{"formula": "TlGd(PO4)2", "sg": "I-4m2, no. 119", "xc": "r²SCAN shifted to the HSE06 gap", "photon energy hν at the 1 per micron onset of direct absorption [eV]": 3.90, "calculated absorption onset relative to the band gap [eV]": 0.47, "photon energy hν at the 10 per micron onset of direct absorption [eV]": 4.45, "coefficient of direct absorption for 589 nm light [per μm]": 0.00, "ideal solar conversion efficiency of a 0.5 micron thick PV cell without phonon-assisted absorption [%]": 0.3}
{"formula": "C5H11NNiO7S", "sg": "P21", "xc": "r²SCAN+rVV10 shifted to the HSE06 gap", "photon energy hν at the 1 per micron onset of direct absorption [eV]": 4.98, "calculated absorption onset relative to the band gap [eV]": 0.03, "photon energy hν at the 10 per micron onset of direct absorption [eV]": 6.07, "coefficient of direct absorption for 589 nm light [per μm]": 0.00, "ideal solar conversion efficiency of a 0.5 micron thick PV cell without phonon-assisted absorption [%]": 0.0}
{"formula": "K4CdBr6", "sg": "R-3c", "xc": "r²SCAN+rVV10 shifted to the HSE06 gap", "photon energy hν at the 1 per micron onset of direct absorption [eV]": 4.77, "calculated absorption onset relative to the band gap [eV]": 0.26, "photon energy hν at the 10 per micron onset of direct absorption [eV]": 5.16, "coefficient of direct absorption for 589 nm light [per μm]": 0.00, "ideal solar conversion efficiency of a 0.5 micron thick PV cell without phonon-assisted absorption [%]": 0.0}
{"formula": "Rb2SiCl5F", "sg": "I4mm, no. 107", "xc": "r²SCAN+rVV10 shifted to the HSE06 gap", "photon energy hν at the 1 per micron onset of direct absorption [eV]": 5.69, "calculated absorption onset relative to the band gap [eV]": 0.69, "photon energy hν at the 10 per micron onset of direct absorption [eV]": 7.13, "coefficient of direct absorption for 589 nm light [per μm]": 0.00, "ideal solar conversion efficiency of a 0.5 micron thick PV cell without phonon-assisted absorption [%]": 0.0}
{"formula": "Li4GeTcO6", "sg": "C2, no. 5", "xc": "r²SCAN shifted to the HSE06 gap", "photon energy hν at the 1 per micron onset of direct absorption [eV]": 3.46, "calculated absorption onset relative to the band gap [eV]": 0.11, "photon energy hν at the 10 per micron onset of direct absorption [eV]": 3.70, "coefficient of direct absorption for 589 nm light [per μm]": 0.00, "ideal solar conversion efficiency of a 0.5 micron thick PV cell without phonon-assisted absorption [%]": 1.3}
{"formula": "SrHgRe2O8", "sg": "C2/m, no. 12", "xc": "r²SCAN+rVV10 shifted to the HSE06 gap", "photon energy hν at the 1 per micron onset of direct absorption [eV]": 3.34, "calculated absorption onset relative to the band gap [eV]": 0.01, "photon energy hν at the 10 per micron onset of direct absorption [eV]": 3.66, "coefficient of direct absorption for 589 nm light [per μm]": 0.00, "ideal solar conversion efficiency of a 0.5 micron thick PV cell without phonon-assisted absorption [%]": 2.0}
{"formula": "C16H14F3NO3", "sg": "P-1", "xc": "r²SCAN+rVV10 shifted to the HSE06 gap", "photon energy hν at the 1 per micron onset of direct absorption [eV]": 4.70, "calculated absorption onset relative to the band gap [eV]": 0.32, "photon energy hν at the 10 per micron onset of direct absorption [eV]": 4.81, "coefficient of direct absorption for 589 nm light [per μm]": 0.00, "ideal solar conversion efficiency of a 0.5 micron thick PV cell without phonon-assisted absorption [%]": 0.0}
{"formula": "BaErF5", "sg": "C2/c, no. 15", "xc": "r²SCAN shifted to the HSE06 gap", "remark": "4f levels left out", "photon energy hν at the 1 per micron onset of direct absorption [eV]": 9.74, "calculated absorption onset relative to the band gap [eV]": 0.12, "photon energy hν at the 10 per micron onset of direct absorption [eV]": 10.15, "coefficient of direct absorption for 589 nm light [per μm]": 0.00, "ideal solar conversion efficiency of a 0.5 micron thick PV cell without phonon-assisted absorption [%]": 0.0}
{"formula": "MgO", "sg": "P63/mmc, no. 194", "xc": "r²SCAN shifted to the HSE06 gap", "photon energy hν at the 1 per micron onset of direct absorption [eV]": 6.06, "calculated absorption onset relative to the band gap [eV]": 0.04, "photon energy hν at the 10 per micron onset of direct absorption [eV]": 6.99, "coefficient of direct absorption for 589 nm light [per μm]": 0.00, "ideal solar conversion efficiency of a 0.5 micron thick PV cell without phonon-assisted absorption [%]": 0.0}
{"formula": "RbHIF7", "sg": "P-1", "xc": "r²SCAN shifted to the HSE06 gap", "photon energy hν at the 1 per micron onset of direct absorption [eV]": 6.50, "calculated absorption onset relative to the band gap [eV]": 0.03, "photon energy hν at the 10 per micron onset of direct absorption [eV]": 6.53, "coefficient of direct absorption for 589 nm light [per μm]": 0.00, "ideal solar conversion efficiency of a 0.5 micron thick PV cell without phonon-assisted absorption [%]": 0.0}
{"formula": "MgTiSiO5", "sg": "P1", "xc": "r²SCAN shifted to the HSE06 gap", "photon energy hν at the 1 per micron onset of direct absorption [eV]": 4.71, "calculated absorption onset relative to the band gap [eV]": 0.11, "photon energy hν at the 10 per micron onset of direct absorption [eV]": 4.99, "coefficient of direct absorption for 589 nm light [per μm]": 0.00, "ideal solar conversion efficiency of a 0.5 micron thick PV cell without phonon-assisted absorption [%]": 0.0}
{"formula": "LiLuSiO4", "sg": "Pnma, no. 62", "xc": "r²SCAN shifted to the HSE06 gap", "photon energy hν at the 1 per micron onset of direct absorption [eV]": 7.06, "calculated absorption onset relative to the band gap [eV]": 0.45, "photon energy hν at the 10 per micron onset of direct absorption [eV]": 8.13, "coefficient of direct absorption for 589 nm light [per μm]": 0.00, "ideal solar conversion efficiency of a 0.5 micron thick PV cell without phonon-assisted absorption [%]": 0.0}
{"formula": "Cs3AsCl6", "sg": "P21/c, no. 14", "xc": "r²SCAN+rVV10 shifted to the HSE06 gap", "photon energy hν at the 1 per micron onset of direct absorption [eV]": 4.43, "calculated absorption onset relative to the band gap [eV]": 0.03, "photon energy hν at the 10 per micron onset of direct absorption [eV]": 4.51, "coefficient of direct absorption for 589 nm light [per μm]": 0.00, "ideal solar conversion efficiency of a 0.5 micron thick PV cell without phonon-assisted absorption [%]": 0.0}
{"formula": "NaBaYCl6", "sg": "P-31c, no. 163", "xc": "r²SCAN+rVV10 shifted to the HSE06 gap", "photon energy hν at the 1 per micron onset of direct absorption [eV]": 6.77, "calculated absorption onset relative to the band gap [eV]": 0.08, "photon energy hν at the 10 per micron onset of direct absorption [eV]": 6.87, "coefficient of direct absorption for 589 nm light [per μm]": 0.00, "ideal solar conversion efficiency of a 0.5 micron thick PV cell without phonon-assisted absorption [%]": 0.0}
{"formula": "SrMgBe2H8", "sg": "P-3, no. 147", "xc": "r²SCAN shifted to the HSE06 gap", "photon energy hν at the 1 per micron onset of direct absorption [eV]": 5.79, "calculated absorption onset relative to the band gap [eV]": 0.46, "photon energy hν at the 10 per micron onset of direct absorption [eV]": 5.85, "coefficient of direct absorption for 589 nm light [per μm]": 0.00, "ideal solar conversion efficiency of a 0.5 micron thick PV cell without phonon-assisted absorption [%]": 0.0}
{"formula": "Mg7NiSi4O16", "sg": "P-1, no. 2", "xc": "r²SCAN+U shifted to the HSE06 gap", "photon energy hν at the 1 per micron onset of direct absorption [eV]": 6.25, "calculated absorption onset relative to the band gap [eV]": 0.64, "photon energy hν at the 10 per micron onset of direct absorption [eV]": 6.56, "coefficient of direct absorption for 589 nm light [per μm]": 0.00, "ideal solar conversion efficiency of a 0.5 micron thick PV cell without phonon-assisted absorption [%]": 0.0}
{"formula": "InGaS3", "sg": "P61, no. 169", "xc": "r²SCAN shifted to the HSE06 gap", "photon energy hν at the 1 per micron onset of direct absorption [eV]": 3.30, "calculated absorption onset relative to the band gap [eV]": 0.14, "photon energy hν at the 10 per micron onset of direct absorption [eV]": 3.85, "coefficient of direct absorption for 589 nm light [per μm]": 0.00, "ideal solar conversion efficiency of a 0.5 micron thick PV cell without phonon-assisted absorption [%]": 2.3}
{"formula": "β-GeS2", "xc": "r²SCAN+rVV10 shifted to the HSE06 gap", "photon energy hν at the 1 per micron onset of direct absorption [eV]": 3.72, "calculated absorption onset relative to the band gap [eV]": 0.25, "photon energy hν at the 10 per micron onset of direct absorption [eV]": 4.08, "coefficient of direct absorption for 589 nm light [per μm]": 0.00, "ideal solar conversion efficiency of a 0.5 micron thick PV cell without phonon-assisted absorption [%]": 0.7}
{"formula": "AcOI", "sg": "P4/nmm, no. 129", "xc": "r²SCAN+rVV10 shifted to the HSE06 gap", "photon energy hν at the 1 per micron onset of direct absorption [eV]": 5.21, "calculated absorption onset relative to the band gap [eV]": 0.40, "photon energy hν at the 10 per micron onset of direct absorption [eV]": 5.66, "coefficient of direct absorption for 589 nm light [per μm]": 0.00, "ideal solar conversion efficiency of a 0.5 micron thick PV cell without phonon-assisted absorption [%]": 0.0}
{"formula": "C10H10Cl2N2O4", "sg": "P21/c", "xc": "r²SCAN+rVV10 shifted to the HSE06 gap", "photon energy hν at the 1 per micron onset of direct absorption [eV]": 4.34, "calculated absorption onset relative to the band gap [eV]": 0.16, "photon energy hν at the 10 per micron onset of direct absorption [eV]": 4.36, "coefficient of direct absorption for 589 nm light [per μm]": 0.00, "ideal solar conversion efficiency of a 0.5 micron thick PV cell without phonon-assisted absorption [%]": 0.0}
{"formula": "MnSO4", "sg": "C2/c, no. 15", "xc": "r²SCAN+U shifted to the HSE06 gap", "photon energy hν at the 1 per micron onset of direct absorption [eV]": 5.71, "calculated absorption onset relative to the band gap [eV]": 0.61, "photon energy hν at the 10 per micron onset of direct absorption [eV]": 7.19, "coefficient of direct absorption for 589 nm light [per μm]": 0.00, "ideal solar conversion efficiency of a 0.5 micron thick PV cell without phonon-assisted absorption [%]": 0.0}
{"formula": "Sr2UO5", "sg": "P21/c, no. 14", "xc": "r²SCAN shifted to the HSE06 gap", "photon energy hν at the 1 per micron onset of direct absorption [eV]": 4.51, "calculated absorption onset relative to the band gap [eV]": 0.42, "photon energy hν at the 10 per micron onset of direct absorption [eV]": 5.03, "coefficient of direct absorption for 589 nm light [per μm]": 0.00, "ideal solar conversion efficiency of a 0.5 micron thick PV cell without phonon-assisted absorption [%]": 0.0}
{"formula": "RbNiScCl6", "sg": "P312", "xc": "r²SCAN+U+rVV10 shifted to the HSE06 gap", "photon energy hν at the 1 per micron onset of direct absorption [eV]": 4.92, "calculated absorption onset relative to the band gap [eV]": 0.33, "photon energy hν at the 10 per micron onset of direct absorption [eV]": 5.00, "coefficient of direct absorption for 589 nm light [per μm]": 0.00, "ideal solar conversion efficiency of a 0.5 micron thick PV cell without phonon-assisted absorption [%]": 0.0}
{"formula": "MgTe", "sg": "R3m", "xc": "r²SCAN+rVV10 shifted to the HSE06 gap", "photon energy hν at the 1 per micron onset of direct absorption [eV]": 3.38, "calculated absorption onset relative to the band gap [eV]": 0.03, "photon energy hν at the 10 per micron onset of direct absorption [eV]": 4.29, "coefficient of direct absorption for 589 nm light [per μm]": 0.00, "ideal solar conversion efficiency of a 0.5 micron thick PV cell without phonon-assisted absorption [%]": 1.7}
{"formula": "K2ZnBr3Cl", "sg": "P21/m, no. 11", "xc": "r²SCAN+rVV10 shifted to the HSE06 gap", "photon energy hν at the 1 per micron onset of direct absorption [eV]": 5.15, "calculated absorption onset relative to the band gap [eV]": 0.09, "photon energy hν at the 10 per micron onset of direct absorption [eV]": 5.90, "coefficient of direct absorption for 589 nm light [per μm]": 0.00, "ideal solar conversion efficiency of a 0.5 micron thick PV cell without phonon-assisted absorption [%]": 0.0}
{"formula": "Li5GaO4", "sg": "Pmmn, no. 59", "xc": "r²SCAN shifted to the HSE06 gap", "photon energy hν at the 1 per micron onset of direct absorption [eV]": 5.81, "calculated absorption onset relative to the band gap [eV]": 0.04, "photon energy hν at the 10 per micron onset of direct absorption [eV]": 6.22, "coefficient of direct absorption for 589 nm light [per μm]": 0.00, "ideal solar conversion efficiency of a 0.5 micron thick PV cell without phonon-assisted absorption [%]": 0.0}
{"formula": "Na2NiO2", "sg": "Cmc21, no. 36", "xc": "r²SCAN+U shifted to the HSE06 gap", "photon energy hν at the 1 per micron onset of direct absorption [eV]": 4.08, "calculated absorption onset relative to the band gap [eV]": 0.24, "photon energy hν at the 10 per micron onset of direct absorption [eV]": 4.70, "coefficient of direct absorption for 589 nm light [per μm]": 0.00, "ideal solar conversion efficiency of a 0.5 micron thick PV cell without phonon-assisted absorption [%]": 0.0}
{"formula": "TlMgPuCl6", "sg": "P-31c, no. 163", "xc": "r²SCAN+rVV10 shifted to the HSE06 gap", "photon energy hν at the 1 per micron onset of direct absorption [eV]": 3.98, "calculated absorption onset relative to the band gap [eV]": 0.38, "photon energy hν at the 10 per micron onset of direct absorption [eV]": 6.18, "coefficient of direct absorption for 589 nm light [per μm]": 0.00, "ideal solar conversion efficiency of a 0.5 micron thick PV cell without phonon-assisted absorption [%]": 0.2}
{"formula": "C20H14F4O4", "sg": "P-1, no. 2", "xc": "r²SCAN+rVV10 shifted to the HSE06 gap", "photon energy hν at the 1 per micron onset of direct absorption [eV]": 3.09, "calculated absorption onset relative to the band gap [eV]": 0.08, "photon energy hν at the 10 per micron onset of direct absorption [eV]": 3.47, "coefficient of direct absorption for 589 nm light [per μm]": 0.00, "ideal solar conversion efficiency of a 0.5 micron thick PV cell without phonon-assisted absorption [%]": 3.1}
{"formula": "KPtIO6", "sg": "P312, no. 149", "xc": "r²SCAN shifted to the HSE06 gap", "photon energy hν at the 1 per micron onset of direct absorption [eV]": 3.96, "calculated absorption onset relative to the band gap [eV]": 0.04, "photon energy hν at the 10 per micron onset of direct absorption [eV]": 4.34, "coefficient of direct absorption for 589 nm light [per μm]": 0.00, "ideal solar conversion efficiency of a 0.5 micron thick PV cell without phonon-assisted absorption [%]": 0.0}
{"formula": "CsRbAl2As2O7", "sg": "Imm2, no. 44", "xc": "r²SCAN shifted to the HSE06 gap", "photon energy hν at the 1 per micron onset of direct absorption [eV]": 5.19, "calculated absorption onset relative to the band gap [eV]": 0.27, "photon energy hν at the 10 per micron onset of direct absorption [eV]": 5.75, "coefficient of direct absorption for 589 nm light [per μm]": 0.00, "ideal solar conversion efficiency of a 0.5 micron thick PV cell without phonon-assisted absorption [%]": 0.0}
{"formula": "K2Hf2S5", "sg": "C2/c, no. 15", "xc": "r²SCAN+rVV10 shifted to the HSE06 gap", "photon energy hν at the 1 per micron onset of direct absorption [eV]": 3.39, "calculated absorption onset relative to the band gap [eV]": 0.32, "photon energy hν at the 10 per micron onset of direct absorption [eV]": 3.50, "coefficient of direct absorption for 589 nm light [per μm]": 0.00, "ideal solar conversion efficiency of a 0.5 micron thick PV cell without phonon-assisted absorption [%]": 1.6}